{"formula": "Cr8O21", "sg": "P-1", "xc": "DFT-r2SCAN", "highest magnetic moment on any atom [μB]": 2.17, "net magnetization [T]": 0.00, "energetic preference for ferromagnetism over the lowest-lying alternative ordering [meV per magnetic atom]": -30}
{"formula": "FeAgAl2", "sg": "P4/mmm", "xc": "DFT-r2SCAN", "highest magnetic moment on any atom [μB]": 1.48, "net magnetization [T]": 0.00, "absolute spin polarisation at the Fermi level [%]": 0.00, "energetic preference for ferromagnetism over the lowest-lying alternative ordering [meV per magnetic atom]": -92}
{"formula": "ZnPd7BrF15", "sg": "P1", "xc": "r²SCAN0", "remark": "the magnetic order is undecided", "highest magnetic moment on any atom [μB]": 1.51, "net magnetization [T]": 0.08, "energetic preference for ferromagnetism over the lowest-lying alternative ordering [meV per magnetic atom]": -27.2}
{"formula": "Ca3SnV4P8O32", "sg": "Cm", "xc": "DFT-HSE06", "remark": "the magnetic order is undecided", "highest magnetic moment on any atom [μB]": 0.78, "net magnetization [T]": 0.00, "energetic preference for ferromagnetism over the lowest-lying alternative ordering [meV per magnetic atom]": -3}
{"formula": "Be4CuO5", "sg": "P-4m2", "xc": "r²SCAN+U", "highest magnetic moment on any atom [μB]": 0.64, "net magnetization [T]": 0.00, "energetic preference for ferromagnetism over the lowest-lying alternative ordering [meV per magnetic atom]": -23}
{"formula": "BiRuO5", "sg": "P-1", "xc": "r²SCAN+rVV10", "highest magnetic moment on any atom [μB]": 1.34, "net magnetization [T]": 0.03, "energetic preference for ferromagnetism over the lowest-lying alternative ordering [meV per magnetic atom]": -203}
{"formula": "ReNi", "sg": "P4/mmm", "xc": "DFT-r2SCAN", "remark": "the magnetic order is undecided", "highest magnetic moment on any atom [μB]": 0.21, "net magnetization [T]": 0.13, "absolute spin polarisation at the Fermi level [%]": 26, "energetic preference for ferromagnetism over the lowest-lying alternative ordering [meV per magnetic atom]": 1}
{"formula": "MoCu2O5", "sg": "C2/m", "xc": "DFT-r2SCAN", "highest magnetic moment on any atom [μB]": 0.63, "net magnetization [T]": 0.00, "energetic preference for ferromagnetism over the lowest-lying alternative ordering [meV per magnetic atom]": -13.2}
{"formula": "Ni4CuO5", "sg": "I4/m", "xc": "r²SCAN+U", "highest magnetic moment on any atom [μB]": 1.65, "net magnetization [T]": 0.00, "energetic preference for ferromagnetism over the lowest-lying alternative ordering [meV per magnetic atom]": -79}